First-principles data

According to r²SCAN, NaCaBe₂(BO₃)₂F (Cc) (remark: signs depend on the cell's orientation) has an ionic Pockels tensor component r42^ion of -0.56 pm/V, an ionic Pockels tensor component r13^ion of 0.47 pm/V, an ionic Pockels tensor component r11^ion of -0.39 pm/V, an ionic Pockels tensor component r23^ion of -0.43 pm/V, an ionic Pockels tensor component r62^ion of -0.41 pm/V and an ionic Pockels tensor component r51^ion of 0.26 pm/V.

At the r²SCAN level, Li3AlSiO5 (Pna21) (remark: signs depend on the cell's orientation) shows an ionic Pockels tensor component r33^ion of 1.49 pm/V, an ionic Pockels tensor component r42^ion of -0.50 pm/V, an ionic Pockels tensor component r23^ion of -0.43 pm/V, an ionic Pockels tensor component r51^ion of -0.44 pm/V and an ionic Pockels tensor component r13^ion of -0.38 pm/V.

According to r²SCAN, hexagonal SrAl₂O₄ (P6₃) (remark: signs depend on the cell's orientation) has an ionic Pockels tensor component r41^ion of 0.51 pm/V, an ionic Pockels tensor component r33^ion of -0.46 pm/V, an ionic Pockels tensor component r13^ion of -0.21 pm/V and an ionic Pockels tensor component r51^ion of 0.23 pm/V.

According to r²SCAN, Ba₃Ga₃TaSi₂O₁₄ (P321) (remark: signs depend on the cell's orientation) has an ionic Pockels tensor component r11^ion of 0.59 pm/V and an ionic Pockels tensor component r41^ion of 0.35 pm/V.

At the r²SCAN level, ScAsO₃ (R3m) (remark: signs depend on the cell's orientation) shows an ionic Pockels tensor component r33^ion of -3.96 pm/V, an ionic Pockels tensor component r22^ion of -3.52 pm/V, an ionic Pockels tensor component r13^ion of 0.54 pm/V and an ionic Pockels tensor component r51^ion of 0.43 pm/V.

At the r²SCAN level, IrTaO₄ (I4₁md) (remark: signs depend on the cell's orientation) shows an ionic Pockels tensor component r33^ion of -3.67 pm/V, an ionic Pockels tensor component r51^ion of -4.58 pm/V and an ionic Pockels tensor component r13^ion of -0.29 pm/V.

At the r2SCAN and r2SCAN+rVV10 level, Y₂In₂SeS₃ (P3m1) (remark: signs depend on the cell's orientation) shows an ionic Pockels tensor component r33^ion of -6.56 pm/V, an ionic Pockels tensor component r22^ion of -0.23 pm/V, an ionic Pockels tensor component r13^ion of 0.40 pm/V and an ionic Pockels tensor component r51^ion of -0.06 pm/V.

According to r2SCAN and r2SCAN+rVV10, W₃Se₂S₄ (P-6m2) (remark: signs depend on the cell's orientation) has an ionic Pockels tensor component r22^ion of 0.00 pm/V.

At the r2SCAN and r2SCAN+rVV10 level, Sr₂MgSbAs (Cmc2₁) (remark: signs depend on the cell's orientation) shows an ionic Pockels tensor component r33^ion of -1.81 pm/V, an ionic Pockels tensor component r42^ion of 0.34 pm/V, an ionic Pockels tensor component r23^ion of 0.29 pm/V, an ionic Pockels tensor component r51^ion of -0.08 pm/V and an ionic Pockels tensor component r13^ion of 0.14 pm/V.

According to r²SCAN, AgZn2GaS4 (I-42m) (remark: signs depend on the cell's orientation) has an ionic Pockels tensor component r41^ion of 0.80 pm/V and an ionic Pockels tensor component r63^ion of 0.74 pm/V.

At the r²SCAN level, SrTiTeO6 (P312) (remark: signs depend on the cell's orientation) shows an ionic Pockels tensor component r22^ion of -3.32 pm/V and an ionic Pockels tensor component r41^ion of 0.78 pm/V.

At the r²SCAN level, Sr₂MgZrS₅ (Cmc2₁) (remark: signs depend on the cell's orientation) shows an ionic Pockels tensor component r51^ion of 4.42 pm/V, an ionic Pockels tensor component r33^ion of 2.85 pm/V, an ionic Pockels tensor component r23^ion of 1.90 pm/V, an ionic Pockels tensor component r13^ion of 0.69 pm/V and an ionic Pockels tensor component r42^ion of 0.70 pm/V.

According to r²SCAN, Cs₂CdV₂O₆Cl₂ (Cm) (remark: signs depend on the cell's orientation) has an ionic Pockels tensor component r51^ion of 1.30 pm/V, an ionic Pockels tensor component r13^ion of 1.38 pm/V, an ionic Pockels tensor component r33^ion of 0.99 pm/V, an ionic Pockels tensor component r21^ion of 0.56 pm/V, an ionic Pockels tensor component r42^ion of 0.06 pm/V and an ionic Pockels tensor component r62^ion of 0.40 pm/V.

At the r²SCAN level, KBa2P5O15 (Pc) (remark: signs depend on the cell's orientation) shows an ionic Pockels tensor component r11^ion of -0.61 pm/V, an ionic Pockels tensor component r13^ion of -0.43 pm/V, an ionic Pockels tensor component r23^ion of -0.36 pm/V, an ionic Pockels tensor component r53^ion of 0.41 pm/V, an ionic Pockels tensor component r33^ion of 0.02 pm/V and an ionic Pockels tensor component r42^ion of -0.25 pm/V.

According to r²SCAN, CdZn4S5 (P3m1) (remark: signs depend on the cell's orientation) has an ionic Pockels tensor component r33^ion of -0.48 pm/V, an ionic Pockels tensor component r51^ion of 0.39 pm/V, an ionic Pockels tensor component r13^ion of 0.28 pm/V and an ionic Pockels tensor component r22^ion of -0.06 pm/V.

At the r²SCAN level, AgAlSeS (Cc) (remark: signs depend on the cell's orientation) shows an ionic Pockels tensor component r51^ion of 1.07 pm/V, an ionic Pockels tensor component r42^ion of -1.09 pm/V, an ionic Pockels tensor component r13^ion of 1.05 pm/V, an ionic Pockels tensor component r23^ion of -0.95 pm/V, an ionic Pockels tensor component r53^ion of 0.05 pm/V and an ionic Pockels tensor component r31^ion of -0.07 pm/V.

According to r²SCAN, Zn₂InTaN₄ (Pmn2₁) (remark: signs depend on the cell's orientation) has an ionic Pockels tensor component r33^ion of -0.23 pm/V, an ionic Pockels tensor component r51^ion of 0.55 pm/V, an ionic Pockels tensor component r13^ion of 0.48 pm/V, an ionic Pockels tensor component r23^ion of 0.20 pm/V and an ionic Pockels tensor component r42^ion of 0.25 pm/V.

According to r²SCAN, CsPO₂N₂H₄ (P4₃2₁2) (remark: signs depend on the cell's orientation) has an ionic Pockels tensor component r41^ion of 0.06 pm/V.

At the r2SCAN and r2SCAN+rVV10 level, W₂MoSe₆ (P-6m2) (remark: signs depend on the cell's orientation) shows an ionic Pockels tensor component r22^ion of 0.01 pm/V.

At the r²SCAN level, MgZrO₃ (R3c) (remark: signs depend on the cell's orientation) shows an ionic Pockels tensor component r33^ion of 7.20 pm/V, an ionic Pockels tensor component r22^ion of -1.27 pm/V, an ionic Pockels tensor component r51^ion of 1.63 pm/V and an ionic Pockels tensor component r13^ion of -0.39 pm/V.

According to r²SCAN, BaSrSiO4 (P212121) (remark: signs depend on the cell's orientation) has an ionic Pockels tensor component r63^ion of 0.33 pm/V, an ionic Pockels tensor component r52^ion of 0.11 pm/V and an ionic Pockels tensor component r41^ion of -0.01 pm/V.

According to r2SCAN and r2SCAN+rVV10, SrCaMgAs₂ (Cmc2₁) (remark: signs depend on the cell's orientation) has an ionic Pockels tensor component r23^ion of -1.56 pm/V, an ionic Pockels tensor component r42^ion of -0.56 pm/V, an ionic Pockels tensor component r33^ion of 0.48 pm/V, an ionic Pockels tensor component r51^ion of 0.10 pm/V and an ionic Pockels tensor component r13^ion of -1.13 pm/V.

According to r²SCAN, C40 CrSi₂ (P6₂22) (remark: signs depend on the cell's orientation) has an ionic Pockels tensor component r41^ion of 0.29 pm/V.

At the r²SCAN level, BaAl₄O₇ (Pmn2₁) (remark: signs depend on the cell's orientation) shows an ionic Pockels tensor component r33^ion of 2.51 pm/V, an ionic Pockels tensor component r13^ion of 0.74 pm/V, an ionic Pockels tensor component r23^ion of 0.45 pm/V, an ionic Pockels tensor component r51^ion of 0.31 pm/V and an ionic Pockels tensor component r42^ion of -0.24 pm/V.